Calculated properties

Within r2SCAN meta-GGA, ZnMo$_2$O$_7$ [P2$_1$] is found to have a C$_V$,m at 50 K of 45 J/(mol K), a C$_V$,m at 100 K of 94 J/(mol K), a C$_V$,m at 200 K of 154 J/(mol K), a C$_V$,m at 298 K of 185 J/(mol K), a C$_V$,m at 600 K of 225 J/(mol K) and a C$_V$,m at 1000 K of 240 J/(mol K).

Within r2SCAN meta-GGA, Ba4MnGa2S6F4 [Cmce] is found to have a C$_V$,m at 50 K of 119 J/(mol K), a C$_V$,m at 100 K of 252 J/(mol K), a C$_V$,m at 200 K of 359 J/(mol K), a C$_V$,m at 298 K of 393 J/(mol K), a C$_V$,m at 600 K of 415 J/(mol K) and a C$_V$,m at 1000 K of 422 J/(mol K).

Within r2SCAN+rVV10, LaGaBi$_2$ [P6/mmm] is found to have a C$_V$,m at 50 K of 58.8 J/(mol K), a C$_V$,m at 100 K of 84.4 J/(mol K), a C$_V$,m at 200 K of 95.2 J/(mol K), a C$_V$,m at 298 K of 97.6 J/(mol K), a C$_V$,m at 600 K of 99.2 J/(mol K) and a C$_V$,m at 1000 K of 99.6 J/(mol K).

orthorhombic-I ZrO$_2$ [Pbca] was studied in r2SCAN meta-GGA, where its C$_V$,m at 50 K equals 4.8 J/(mol K), its C$_V$,m at 100 K equals 19.2 J/(mol K), its C$_V$,m at 200 K equals 43.5 J/(mol K), its C$_V$,m at 298 K equals 56.4 J/(mol K), its C$_V$,m at 600 K equals 69.3 J/(mol K) and its C$_V$,m at 1000 K equals 72.6 J/(mol K). Experiment gives ZrO2 (phase not stated) a heat capacity of 56.05 J/(mol K) (298 K).

Within r2SCAN meta-GGA, Rh2O3(II)-type Al$_2$O$_3$ is found to have a C$_V$,m at 50 K of 1.5 J/(mol K), a C$_V$,m at 100 K of 13.5 J/(mol K), a C$_V$,m at 200 K of 52.5 J/(mol K), a C$_V$,m at 298 K of 79.5 J/(mol K), a C$_V$,m at 600 K of 110.0 J/(mol K) and a C$_V$,m at 1000 K of 119.0 J/(mol K). Experimentally, Al2O3 (phase not stated) has a heat capacity of 78.5 J/(mol K) (273 to 373 K, mean over range).

Within r2SCAN meta-GGA, eitelite Na$_2$Mg(CO$_3$)$_2$ is found to have a C$_V$,m at 50 K of 28 J/(mol K), a C$_V$,m at 100 K of 84 J/(mol K), a C$_V$,m at 200 K of 145 J/(mol K), a C$_V$,m at 298 K of 178 J/(mol K), a C$_V$,m at 600 K of 230 J/(mol K) and a C$_V$,m at 1000 K of 254 J/(mol K).

Within r2SCAN+rVV10, Sc$_3$SbTe$_2$ [Immm] is found to have a C$_V$,m at 50 K of 55.8 J/(mol K), a C$_V$,m at 100 K of 106.8 J/(mol K), a C$_V$,m at 200 K of 136.2 J/(mol K), a C$_V$,m at 298 K of 143.4 J/(mol K), a C$_V$,m at 600 K of 148.2 J/(mol K) and a C$_V$,m at 1000 K of 148.8 J/(mol K).

CaLaBiFeO$_6$ [Pc] was studied in r2SCAN+U, where its C$_V$,m at 50 K equals 39 J/(mol K), its C$_V$,m at 100 K equals 102 J/(mol K), its C$_V$,m at 200 K equals 181 J/(mol K), its C$_V$,m at 298 K equals 213 J/(mol K), its C$_V$,m at 600 K equals 239 J/(mol K) and its C$_V$,m at 1000 K equals 246 J/(mol K).